Computed values

compound & space group & method & cell volume (Z = 2) [Å³] & volume per atom [Å³] \\
\hline
C₃Mo₂Nb & P6̄2c & SevenNet-l3i5 (machine-learned potential) & 129.9 & 10.82 \\